Calculated properties

- orthorhombic Ga2 Te3 (Imm2, orthorhombic), T = 300 K: r²SCAN+rVV10 a-axis lattice thermal conductivity of a single 100 nm grain 4.8 W/(m·K), intragranular κ_lat along the b axis (grain size 100 nm) 1.9 W/(m·K), intragrain lattice thermal conductivity along c for a grain size of 100 nm 1.7 W/(m·K)